When PbSn4SeTe4 (I4mm) is calculated with r2SCAN, the volume of the unit cell is 647.3 Å³ and the number of atoms in the cell is 20.
We ran PBEsol on NiAu2CuIn2 (No. 156) and found that its volume of the unit cell is 97.32 Å³ and its number of formula units Z is 1.
When alpha-Rh2O3 is calculated with BLYP, the unit cell volume (hexagonal axes) is 339.0 Å³ and the number of atoms in the cell is 30.
We ran PET-OMAD-S (machine-learned potential) on NaZnSb (No. 129) and found that its conventional cell volume (6 atoms) is 142.8 Å³.
When CuZrP2 (No. 129) is calculated with AM05, the unit-cell volume is 116.4 Å³ and the number of formula units Z is 2.
When MgCaO2 (No. 166) is calculated with PBEsol, the cell volume V (hexagonal axes, 12 atoms) is 137.2 Å³.
When NaSi2As2 (C2/m) is calculated with r2SCAN, the unit cell volume is 456.2 Å³ and the number of atoms in the cell is 20.
When Sn5Sb6 (No. 129) is calculated with r2SCAN, the volume of the conventional unit cell is 653.8 Å³ and the number of formula units Z is 2.
When Ga4P2AsSb (No. 156) is calculated with PET-OMat-S (machine-learned potential), the unit cell volume is 190.1 Å³ and the number of atoms in the cell is 8.
We ran r2SCAN on Hg4CdSe2Te3 (No. 160) and found that its unit-cell volume (hexagonal axes, 30 atoms) is 990.5 Å³ and its volume per atom is 33.02 Å³.
When Sn2N2S (No. 194) is calculated with r2SCAN, the volume of the unit cell is 149.5 Å³, the number of atoms in the cell is 10 and the volume per atom is 14.95 Å³.
When N-Nb2O5 (C2/m) is calculated with PET-OMAD-S (machine-learned potential), the unit-cell volume is 1577 Å³ and the number of formula units Z is 16.
We ran LDA on Na2SnGeCl6 (No. 146) and found that its volume of the conventional unit cell (hexagonal axes) is 749.1 Å³ and its number of atoms in the cell is 30.
When V2WTa (No. 225) is calculated with vdW-DF, the cell volume V is 251.3 Å³ and the number of atoms in the cell is 16.
We ran r2SCAN on LaOs2B2 (No. 70) and found that its cell volume V (Z = 8) is 615.2 Å³ and its volume per atom is 15.38 Å³.
We ran r2SCAN+U on Li2NiCoO4 (No. 2) and found that its cell volume V is 65.28 Å³ and its number of formula units Z is 1.
We ran rev-vdW-DF2 on ZrSn3Se5Te3 (P3m1) and found that its volume of the unit cell (Z = 1) is 337.2 Å³.
We ran PBE on FeS (No. 194) and found that its volume of the unit cell is 49.00 Å³, its number of formula units Z is 2 and its volume per atom is 12.25 Å³.
We ran BEEF-vdW on NaSrGeNbO6 (F-43m) and found that its unit cell volume is 476.5 Å³, its number of formula units Z is 4 and its volume per atom is 11.91 Å³.
When Al2AsP (No. 115) is calculated with r2SCANh, the conventional cell volume is 86.32 Å³ and the number of formula units Z is 1.
We ran GFN1-xTB (tight binding) on Ge3C (No. 115) and found that its unit-cell volume (8 atoms) is 144.4 Å³.
We ran r2SCAN on TaNbP2 (C2) and found that its unit cell volume is 380.2 Å³ and its number of formula units Z is 6.
When Y4BiO4I (No. 123) is calculated with r2SCAN+rVV10, the volume of the conventional unit cell is 195.2 Å³, the number of atoms in the cell is 10 and the volume per atom is 19.52 Å³.
We ran r2SCAN+rVV10 on Cd5Te4Cl2 (No. 160) and found that its volume of the unit cell (hexagonal axes) is 1104 Å³ and its number of formula units Z is 3.
We ran r2SCAN on Ag2SiO3 (P212121) and found that its unit cell volume (24 atoms) is 322.3 Å³.
When Ba2Mg16Al (R3m) is calculated with r2SCAN, the unit cell volume (hexagonal axes) is 1488 Å³, the number of formula units Z is 3 and the volume per atom is 26.11 Å³.
When Co2Cu3Al4 (No. 47) is calculated with PET-OMat-S (machine-learned potential), the unit cell volume is 136.2 Å³ and the number of formula units Z is 1.
When CrFePd8Au2 (Fmmm) is calculated with HSE06 (remark: not the ground state), the unit cell volume (Z = 4) is 739.0 Å³.
When CoSb6S2 (No. 189) is calculated with r2SCAN, the unit-cell volume is 215.6 Å³ and the number of atoms in the cell is 9.
When BaZrSi2O7 (C2) is calculated with r2SCAN, the unit cell volume is 296.7 Å³ and the number of atoms in the cell is 22.
We ran MACE-MPA-0 (machine-learned potential) on As2Sb2Se3Te3 (No. 6) (remark: doubtful: it relaxed to a cell whose proportions differ from the given one's by over 8%) and found that its volume of the conventional unit cell is 305.4 Å³ and its number of atoms in the cell is 10.
When Sr4Ti4O11 (No. 123) is calculated with r2SCAN, the unit cell volume is 239.0 Å³ and the number of formula units Z is 1.